DFT results

Formula; Symmetry; System; Method; Remark; Result
Ga2O4Sr; P2_1; O self-interstitial; r2SCAN with HSE06 band edges; -; ZPL position for hole capture by a center of charge -1 2.82 eV
O7PbTi3; P2_1/m; Ti-site vacancy, crystallographic site 2e, x/a = 0.25, y/b = 0.25, z/c = 0.66; r2SCAN with HSE06 band edges; further charges may be stable; "ZPL of the conduction-band-to-defect transition (initial charge state -2) 2.28 eV; lattice reorganization energy λ (e⁻ capture, initial q = -2) 1.18 eV; average vibrational quantum for electron capture by a centre of charge -2 59 meV; lower-bound Huang-Rhys factor for capture of an electron by the defect with charge -2 20.1; configuration-coordinate crossing-point barrier for electron capture by the -2 charge state 0.26 eV; peak photon energy emitted if electron capture by the -2 charge state is radiative 1.10 eV"
Si2(CN2)N2; Aea2; Cu on C's site; DFT-HSE06; -; "ZPL of the conduction-band-to-defect transition (initial charge state 0) 3.51 eV; average vibrational quantum for electron capture by a centre of charge 0 68 meV; photoluminescence linewidth at 300 K for recombination of a conduction-band electron with the defect in charge state 0 0.68 eV"
M'-type O4TaY; -; O self-interstitial; r2SCAN with HSE06 band edges; -; "ZPL of the conduction-band-to-defect transition (initial charge state 0) 2.87 eV; lattice reorganization energy λ (e⁻ capture, initial q = 0) 2.87 eV"
LaO4Sb; P2_1/c; O self-interstitial; r2SCAN with HSE06 band edges; -; ZPL position for hole capture by a center of charge -2 2.52 eV
C10H8Dy2N4O14S; C2/c; C-site vacancy, Wyckoff position 8f (0.08, 0.48, 0.09); r2SCAN+rVV10 with HSE06 band edges; -; "ZPL position for hole capture by a center of charge -1 3.29 eV; dFC (hole capture, initial charge state -1) 0.87 eV; avg. phonon energy (h⁺ capture at q = -1) 136 meV; classical hole capture barrier from the configuration coordinate diagram (initial charge -1) 1.68 eV; PL peak position for radiative hole capture by the -1 charge state 2.42 eV; PL FWHM (300 K, hole capture, initial charge -1) 0.81 eV"
rutile F2Mg; -; O-for-F substitution; r2SCAN with HSE06 band edges; -; "ZPL position for hole capture by a center of charge -1 5.16 eV; dFC (hole capture, initial charge state -1) 1.77 eV; avg. phonon energy (h⁺ capture at q = -1) 62 meV; lower-bound estimate of the Huang–Rhys parameter S for hole trapping in charge state -1 28.4; classical hole capture barrier from the configuration coordinate diagram (initial charge -1) 1.61 eV; PL peak position for radiative hole capture by the -1 charge state 3.38 eV"
BF2KO; P2_1/c; K-site vacancy, crystallographic site 4e, x/a = 0.1, y/b = 0.09, z/c = 0.43; r2SCAN with HSE06 band edges; further charges may be stable; "ZPL of the conduction-band-to-defect transition (initial charge state 0) 5.56 eV; lattice reorganization energy λ (e⁻ capture, initial q = 0) 1.85 eV; average vibrational quantum for electron capture by a centre of charge 0 106 meV; configuration-coordinate crossing-point barrier for electron capture by the 0 charge state 1.87 eV; peak photon energy emitted if electron capture by the 0 charge state is radiative 3.71 eV; photoluminescence linewidth at 300 K for recombination of a conduction-band electron with the defect in charge state 0 1.06 eV"
Cd3Se4Zn; P-43m; Se antisite on the Zn site; r2SCAN+rVV10 with HSE06 band edges; further charges may be stable; "ZPL of the conduction-band-to-defect transition (initial charge state +1) 1.22 eV; lattice reorganization energy λ (e⁻ capture, initial q = +1) 0.55 eV; average vibrational quantum for electron capture by a centre of charge +1 19 meV; configuration-coordinate crossing-point barrier for electron capture by the +1 charge state 0.21 eV; peak photon energy emitted if electron capture by the +1 charge state is radiative 0.67 eV; photoluminescence linewidth at 300 K for recombination of a conduction-band electron with the defect in charge state +1 0.40 eV"
O6WY2; P2_12_12_1; O-site vacancy, 4a (0.08, 0.84, 0.03); r2SCAN with HSE06 band edges; further charges may be stable; "ZPL position for hole capture by a center of charge +1 3.96 eV; dFC (hole capture, initial charge state +1) 1.37 eV; avg. phonon energy (h⁺ capture at q = +1) 56 meV; lower-bound estimate of the Huang–Rhys parameter S for hole trapping in charge state +1 24.7; classical hole capture barrier from the configuration coordinate diagram (initial charge +1) 1.22 eV; PL peak position for radiative hole capture by the +1 charge state 2.59 eV"
β-GeSe2; -; Se antisite on the Ge site, crystallographic site 4e, x/a = 0.16, y/b = 0.5, z/c = 0.3; r2SCAN+rVV10 with HSE06 band edges; further charges may be stable; "ZPL position for hole capture by a center of charge -2 1.73 eV; dFC (hole capture, initial charge state -2) 0.41 eV; avg. phonon energy (h⁺ capture at q = -2) 18 meV; classical hole capture barrier from the configuration coordinate diagram (initial charge -2) 1.06 eV; PL peak position for radiative hole capture by the -2 charge state 1.32 eV; PL FWHM (300 K, hole capture, initial charge -2) 0.35 eV"
BiCs5Mo4O16; C2/c; interstitial H atom; r2SCAN with HSE06 band edges; -; "ZPL position for hole capture by a center of charge 0 3.07 eV; dFC (hole capture, initial charge state 0) 1.26 eV; avg. phonon energy (h⁺ capture at q = 0) 72 meV; classical hole capture barrier from the configuration coordinate diagram (initial charge 0) 0.65 eV; PL peak position for radiative hole capture by the 0 charge state 1.81 eV; PL FWHM (300 K, hole capture, initial charge 0) 0.75 eV"